{"compound": "ZrHf₄Mg₂", "space_group": "Cmmm", "method": "DFT-r2SCAN", "average Bader charge of Mg [e]": 0.74, "average Bader charge of Hf [e]": -0.40, "average Bader charge of Zr [e]": 0.12}
{"compound": "GaMnBa₂Se₅", "space_group": "Cmc2₁", "method": "r2SCAN+rVV10", "average Bader charge of Ba [e]": 1.44, "average Bader charge of Mn [e]": 1.21, "average Bader charge of Ga [e]": 1.05, "average Bader charge of Se [e]": -1.03}
{"compound": "CuBi2", "space_group": "C2/m", "method": "r2SCAN+rVV10", "average Bader charge of Cu [e]": -0.15, "average Bader charge of Bi [e]": 0.08}
{"compound": "manganese aluminum", "space_group": "I4₁/amd", "method": "DFT-r2SCAN", "average Bader charge of Mn [e]": -0.55, "average Bader charge of Al [e]": 0.55}
{"compound": "Sn₂AgCuCa", "space_group": "I4̄m2", "method": "DFT-r2SCAN", "average Bader charge of Ca [e]": 1.43, "average Bader charge of Cu [e]": -0.20, "average Bader charge of Ag [e]": -0.44, "average Bader charge of Sn [e]": -0.39}
{"compound": "CaFe2O4-type strontium scandate", "method": "DFT-r2SCAN", "average Bader charge of Sr [e]": 1.56, "average Bader charge of Sc [e]": 2.08, "average Bader charge of O [e]": -1.43}
{"compound": "NiTbSi₂", "space_group": "Cmcm", "method": "DFT-r2SCAN", "average Bader charge of Tb [e]": 1.57, "average Bader charge of Ni [e]": -0.98, "average Bader charge of Si [e]": -0.30}
{"compound": "In₅PdMg₂", "space_group": "Cmcm", "method": "DFT-r2SCAN", "average Bader charge of Mg [e]": 1.51, "average Bader charge of Pd [e]": -1.70, "average Bader charge of In [e]": -0.26}
{"compound": "GaZnAgPd", "space_group": "F4̄3m", "method": "DFT-r2SCAN", "average Bader charge of Pd [e]": -0.62, "average Bader charge of Ag [e]": -0.22, "average Bader charge of Zn [e]": 0.44, "average Bader charge of Ga [e]": 0.41}
{"compound": "Ge₆₄O", "space_group": "P4̄3m", "method": "DFT-r2SCAN", "average Bader charge of Ge [e]": 0.02, "average Bader charge of O [e]": -1.23}
{"compound": "Cu₁₁YSi", "space_group": "C2/m", "method": "DFT-r2SCAN", "average Bader charge of Y [e]": 1.78, "average Bader charge of Cu [e]": -0.16, "average Bader charge of Si [e]": -0.07}
{"compound": "Tl₃IBr₄", "space_group": "Pmmn", "method": "r2SCAN+rVV10", "average Bader charge of Tl [e]": 0.68, "average Bader charge of I [e]": 0.15, "average Bader charge of Br [e]": -0.55}
{"compound": "ordered Cs₀.₅Li₀.₅PuS₂", "space_group": "Cmcm", "method": "r2SCAN+rVV10", "average Bader charge of Cs [e]": 0.79, "average Bader charge of Li [e]": 0.87, "average Bader charge of Pu [e]": 1.82, "average Bader charge of S [e]": -1.32}
{"compound": "Pt₁₂Pd₃W", "space_group": "P4/mmm", "method": "DFT-r2SCAN", "average Bader charge of W [e]": 1.48, "average Bader charge of Pd [e]": 0.16, "average Bader charge of Pt [e]": -0.16}
{"compound": "Cu₂Cl₃", "space_group": "Cc", "method": "r2SCAN+U", "average Bader charge of Cu [e]": 0.82, "average Bader charge of Cl [e]": -0.55}
{"compound": "Y2Pd3Si2", "space_group": "C2/m", "method": "DFT-r2SCAN", "average Bader charge of Y [e]": 1.68, "average Bader charge of Pd [e]": -0.90, "average Bader charge of Si [e]": -0.34}
{"compound": "AuK₆Cl₅", "space_group": "C2/m", "method": "r2SCAN+rVV10", "average Bader charge of K [e]": 0.84, "average Bader charge of Au [e]": -0.78, "average Bader charge of Cl [e]": -0.85}
{"compound": "Zn₄Ca₃", "space_group": "Cmcm", "method": "DFT-r2SCAN", "average Bader charge of Ca [e]": 1.31, "average Bader charge of Zn [e]": -0.98}
{"compound": "VTi₂Na₃O₆", "space_group": "P1̄", "method": "r2SCAN+U", "average Bader charge of Na [e]": 0.86, "average Bader charge of Ti [e]": 2.14, "average Bader charge of V [e]": 1.55, "average Bader charge of O [e]": -1.40}
{"compound": "Ruddlesden–Popper Cr₃Sr₄O₁₀", "method": "r2SCAN+U", "average Bader charge of Sr [e]": 1.61, "average Bader charge of Cr [e]": 2.07, "average Bader charge of O [e]": -1.26}
{"compound": "HfLaSbO₆", "space_group": "P3̄1c", "method": "DFT-r2SCAN", "average Bader charge of La [e]": 2.31, "average Bader charge of Hf [e]": 2.71, "average Bader charge of Sb [e]": 3.06, "average Bader charge of O [e]": -1.35}
{"compound": "CsC₃N₃Se₃", "space_group": "C2/c", "method": "r2SCAN+rVV10", "average Bader charge of Cs [e]": 0.91, "average Bader charge of C [e]": 0.74, "average Bader charge of N [e]": -1.31, "average Bader charge of Se [e]": 0.26}
{"compound": "TiCeNa₂S₄", "space_group": "P2/m", "method": "DFT-r2SCAN", "average Bader charge of Na [e]": 0.86, "average Bader charge of Ce [e]": 1.86, "average Bader charge of Ti [e]": 1.72, "average Bader charge of S [e]": -1.33}
{"compound": "YLaCa₂", "space_group": "P4mm", "method": "DFT-r2SCAN", "average Bader charge of Ca [e]": 0.71, "average Bader charge of La [e]": -0.47, "average Bader charge of Y [e]": -0.81}